Calculated properties

At the DFT-r2SCAN level, amorphous Mg$_{0.55}$Si$_{0.32}$Al$_{0.13}$O$_{x}$ (remark: a learned potential made the glass) shows a calculated bandgap with tail states of 3.974 eV.
At the DFT-r2SCAN level, Mg3Nb6O11 (P-3m1) shows a D$_{calc}$ of 5.66 g/cc, an energy relative to the most stable decomposition products of -18 meV per atom and a cohesive energy (E$_{coh}$) of 6.43 eV atom⁻¹.
At the DFT-r2SCAN level, L10 NiPt (P4/mmm, No. 123) shows a net magnetization of 0.6 μB per atom. As measured, NiPt (disordered, Fm-3m) has a saturation moment per atom of 0.25 μB (disordered, vibrating sample magnetometer).
According to DFT-r2SCAN, ordered NbMn$_{2}$Sn$_{0.75}$Ge$_{0.25}$ (Pm-3m, No. 221) has a maximum local magnetic moment of 3.43 Bohr magnetons, a saturation magnetization of 0.99 T, an abs(P(E$_{F}$)) of 31 % and an energy gain of the FM state over the most stable alternative spin configuration of 153 meV per magnetic atom.
According to AFQMC on cohesion (with the RPA's size correction), SrCu2GeS4 (I-42m) has an auxiliary-field QMC cohesive energy E$_{coh}$ of 4.06 eV atom⁻¹ and a proportion of the cohesion energy arising from correlation effects of 42 %.
According to r²SCAN+rVV10, amorphous aluminum barium oxynitride (Al$_{0.89}$Ba$_{0.11}$O$_{0.678}$N$_{0.511}$) (remark: a learned potential made the glass) has a harmonic c$_{V}$ at 100 K of 0.193 J/(g K), a harmonic c$_{V}$ at 150 K of 0.329 J/(g K), a harmonic c$_{V}$ at 200 K of 0.449 J/(g K), a harmonic c$_{V}$ at 250 K of 0.549 J/(g K), a harmonic c$_{V}$ at 300 K of 0.628 J/(g K) and a harmonic c$_{V}$ at 400 K of 0.736 J/(g K).
According to DFT-r2SCAN, a random alloy of Ti0.75Zr0.25Si2 (Cmcm) has a ΔE$_{mix}$ of 22.7 meV per atom, a ΔH$_{mix}$/[x(1 − x)] of 0.363 eV per shared site, a D$_{calc}$ of 4.28 g/cc and a deviation from Vegard's law, (V − V$_{Vegard}$)/V$_{Vegard}$ of 0.6 %.
At the r²SCAN+U+rVV10 level, ordered Rb$_{1.5}$Na$_{0.5}$CoCl$_{4}$ (P-3m1, No. 164) shows a splitting between the top valence band and the next same-spin band of 0.00 eV.